K$_{2}$ZrS$_{3}$ (Cmcm) | r²SCAN+rVV10 shifted to the HSE06 gap | calculated E$_{onset}$ − E$_{g}$: 0.08 eV | direct absorption onset at α = 10 μm⁻¹: 2.90 eV | linear absorption coefficient (direct transitions, 589 nm): 0.00 per μm | limiting efficiency of a 0.5-micrometre-thick solar cell based on the direct absorption spectrum: 11.2 %
KZnCrTe$_{3}$ (P2$_{1}$/m) | r²SCAN+rVV10 shifted to the HSE06 gap | calculated E$_{onset}$ − E$_{g}$: 0.28 eV | direct absorption onset at α = 10 μm⁻¹: 1.66 eV | linear absorption coefficient (direct transitions, 589 nm): 20 per μm | limiting efficiency of a 0.5-micrometre-thick solar cell based on the direct absorption spectrum: 20.8 %
C15H14N4O6 (P-1) | r²SCAN+rVV10 shifted to the HSE06 gap | calculated E$_{onset}$ − E$_{g}$: 0.05 eV | direct absorption onset at α = 10 μm⁻¹: 2.26 eV | linear absorption coefficient (direct transitions, 589 nm): 0.00 per μm | limiting efficiency of a 0.5-micrometre-thick solar cell based on the direct absorption spectrum: 16.4 %
PtSnSe$_{4}$ (P2/m) | r²SCAN+rVV10 shifted to the HSE06 gap | calculated E$_{onset}$ − E$_{g}$: 0.40 eV | direct absorption onset at α = 10 μm⁻¹: 1.64 eV | linear absorption coefficient (direct transitions, 589 nm): 23 per μm | limiting efficiency of a 0.5-micrometre-thick solar cell based on the direct absorption spectrum: 19.9 %
Mo$_{2}$(PO$_{4}$)$_{3}$ (P1) | r²SCAN+U shifted to the HSE06 gap | calculated E$_{onset}$ − E$_{g}$: 0.01 eV | direct absorption onset at α = 10 μm⁻¹: 3.26 eV | linear absorption coefficient (direct transitions, 589 nm): 3.8 per μm | limiting efficiency of a 0.5-micrometre-thick solar cell based on the direct absorption spectrum: 30.9 %
CrSnGeO6 (P42nm) | r²SCAN+U shifted to the HSE06 gap | calculated E$_{onset}$ − E$_{g}$: 0.05 eV | direct absorption onset at α = 10 μm⁻¹: 2.35 eV | linear absorption coefficient (direct transitions, 589 nm): 1.6 per μm | limiting efficiency of a 0.5-micrometre-thick solar cell based on the direct absorption spectrum: 20.6 %
Pb2NiPaS5 (Cmc21) | r²SCAN shifted to the HSE06 gap | calculated E$_{onset}$ − E$_{g}$: 0.06 eV | linear absorption coefficient (direct transitions, 589 nm): 2.2 per μm | limiting efficiency of a 0.5-micrometre-thick solar cell based on the direct absorption spectrum: 27.6 %
RbNaGe$_{2}$As$_{2}$ (P3m1) | r²SCAN+rVV10 shifted to the HSE06 gap | calculated E$_{onset}$ − E$_{g}$: 0.27 eV | direct absorption onset at α = 10 μm⁻¹: 2.11 eV | linear absorption coefficient (direct transitions, 589 nm): 9.8 per μm | limiting efficiency of a 0.5-micrometre-thick solar cell based on the direct absorption spectrum: 21.7 %